First-principles data

## Y3AsS2 [P-3m1], (11-20) slab, 7.9 Å thick layer
r²SCAN+SOC results
remark: doubtful: it includes the strain energy of another functional's geometry
E_surf: 1.2 J/m²

## NiH4I2O10·6H2O [P21/c]
r²SCAN+rVV10 results
cell volume per atom: 9 A^3/atom

## CuInSe2(101) with a MgSiN2(010) overlayer
r²SCAN+rVV10 results
work of separation: 0.96 J/m²
shortest nearest-neighbour distance across the interface: 1.85 Å
dipole-induced potential shift at the interface: -0.62 eV

## polar orthorhombic HfO2 [Pca21], N_i defect
HSE06 results
remark: further charges may be stable
ε(−/3−) − Ev: 3.67 eV
Ec − ε(−/3−): 2.41 eV

## Ge3AsP2 [C2/m]
HSE06 results
theoretical 1L band gap: 2.31 eV

## Li8Zr4AsN7 [P3m1]
r2SCAN results
magnetization M: 0.0 μB per atom

## C22H24CuN4O4 [P-1]
r²SCAN+rVV10 results
on-site magnetic moment m_Cu: 0.65 μB

## InCsS2 [R-3m]
HSE06 results
ΔEf: -0.9 eV per atom

## RhLaSi [P21/c]
r2SCAN results
3p-projected electron count per Si site in the occupied bands: 2.8
Si 3p-band center vs. EF (occupied states): -2.86 eV

## Mo3W2Ta3 [Imm2]
EAM (force field) results
lowest zone-center optical phonon frequency (negative if imaginary): 74.24 cm⁻¹

## AlAg2BO4 [I-4]
HSE06+BSE results
lowest direct exciton binding energy: 0.426 eV

## C12H33F12N6NaO12Si2 [P-1]
r²SCAN+rVV10 results
C45: 2.0 GPa
C46: -3.1 GPa
C56: -3.7 GPa